Computed values

1. ε-TaN (space group P-62m): SevenNet-0 (machine-learned potential) volume of the unit cell 69.28 Å³, number of atoms in the cell 6, volume per atom 11.55 Å³
2. Y4AgSe3 (space group R-3m): r2SCAN+rVV10 volume of the unit cell (hexagonal axes, Z = 3) 583.0 Å³, volume per atom 24.29 Å³
3. In2Sb4S8ClF (space group Cm): rev-vdW-DF2 volume of the unit cell 761.1 Å³, number of formula units Z 2
4. Rb2LiBi (space group Cmcm): LDA volume of the unit cell (16 atoms) 602.0 Å³
5. BaNaAuF6 (space group C2): GGA-PBEsol volume of the unit cell (Z = 2) 310.7 Å³
6. FeCo4Ni3 (space group P-4m2): PET-OMat-S (machine-learned potential) volume of the unit cell 87.39 Å³, number of formula units Z 1
7. Hf2SeS (space group Imm2): GGA-PBEsol volume of the unit cell 141.4 Å³, number of formula units Z 2
8. Cu2GaBS4 (space group I-4): r2SCAN+SOC volume of the unit cell 260.0 Å³, number of atoms in the cell 16
9. Ti4AsSbBi2 (space group P2/m): HSE volume of the unit cell 168.2 Å³, number of atoms in the cell 8
10. SmMnB4 (space group Cmmm): r²SCAN volume of the unit cell 244.6 Å³, number of atoms in the cell 24, volume per atom 10.19 Å³
11. GaSnBrCl4 (space group C2/m): r2SCAN+rVV10 volume of the unit cell (Z = 4) 912.5 Å³, volume per atom 32.59 Å³
12. PbBiS2Br (space group P21/m): r2SCAN+rVV10 volume of the unit cell (Z = 2) 300.7 Å³